When Mn2NiCu in Fm-3m is calculated with r2SCAN, the magnetic moment is 8.63 μB per formula unit.
When Sn2TeSe in R3m is calculated with r2SCAN+rVV10, the magnetic moment is 0.00 μB per formula unit.
We ran PBE+U on WVO3F2 in Cmcm (remark: another spin order may be lower) and found that its magnetic moment is 3.00 μB per formula unit.
When Cs3SiB11H2 in I4mm is calculated with r2SCAN+rVV10, the magnetic moment is 0.00 μB per formula unit.
We ran PBEsol on ScZrN2 in P4/mmm and found that its magnetic moment is 0.00 μB per formula unit.
We ran r2SCAN+rVV10 on Ca3PN in R-3c and found that its magnetic moment is 0.00 μB per formula unit.
When Mg3Cu5As4 in P4mm is calculated with PBE, the magnetic moment is 0.00 μB per formula unit.
We ran r2SCAN+rVV10 on TlAl3Te5 in Cmcm and found that its magnetic moment is 0.00 μB per formula unit.
When Rh2Pd7 in Fmmm is calculated with HISS (remark: doubtful; another spin order may be lower), the magnetic moment is 6.17 μB per formula unit.
We ran PBEsol+SOC on MnWFeB2 in Cmmm (remark: other calculations of this phase find no net moment) and found that its magnetic moment is 2.11 μB per formula unit.
We ran LDA on L12 Fe3Ni and found that its magnetic moment is 5.41 μB per formula unit.
We ran r2SCAN on Y12Co6Al in Im-3 and found that its magnetic moment is 1.15 μB per formula unit.
We ran r2SCAN on NaCuTe in P4/nmm and found that its magnetic moment is 0.00 μB per formula unit.
We ran r2SCAN on LiCu2F6 in P321 (remark: another spin order may be lower) and found that its magnetic moment is 3.00 μB per formula unit.
We ran r2SCAN on Li2PtSb in F-43m and found that its magnetic moment is 0.00 μB per formula unit.
We ran r2SCAN on Th2SeS in R-3m and found that its magnetic moment is 0.00 μB per formula unit.
We ran HSEsol on Al2Te2Se in Imm2 and found that its magnetic moment is 0.00 μB per formula unit.
When MnFeAs2 in C2/m is calculated with r2SCAN, the magnetic moment is 5.89 μB per formula unit.
We ran r2SCAN0 on K4Ta2Se9 in P-1 and found that its magnetic moment is 0.00 μB per formula unit.
When Sc4V2O9 in P-3c1 is calculated with HSE06 (remark: the magnetic order is undecided), the magnetic moment is 0.00 μB per formula unit.
When CuHgTeBr in Pmma is calculated with HSE06+D3, the magnetic moment is 0.00 μB per formula unit.
We ran r2SCAN on niobium phosphide in I4_1md and found that its magnetic moment is 0.00 μB per formula unit.
We ran r2SCAN+D4 on Hf2O2N in Immm and found that its magnetic moment is 0.00 μB per formula unit.
When MnIrB in Cmcm is calculated with r2SCAN (remark: the magnetic order is undecided), the magnetic moment is 3.22 μB per formula unit.
When Ta6AlBi in P4mm is calculated with PBEsol, the magnetic moment is 0.00 μB per formula unit.
When In3Te4 in R-3m is calculated with optB86b-vdW, the magnetic moment is 0.00 μB per formula unit.
We ran r2SCAN+rVV10 on NdHSe in P4/nmm (remark: 4f moments left out) and found that its magnetic moment is 0.00 μB per formula unit.
When Tl4HfS4 in P2_1/c is calculated with r2SCAN+rVV10, the magnetic moment is 0.00 μB per formula unit.
We ran r2SCAN on La3NdO6 in Ia-3 (remark: 4f moments left out) and found that its magnetic moment is 0.00 μB per formula unit.
We ran r2SCAN+rVV10 on BaAu2(SO4)4 in I422 and found that its magnetic moment is 0.00 μB per formula unit.
We ran r2SCAN on EuHfN2 in R-3m and found that its magnetic moment is 0.00 μB per formula unit.
When SrZnAsH in P3m1 is calculated with HSE06, the magnetic moment is 0.00 μB per formula unit.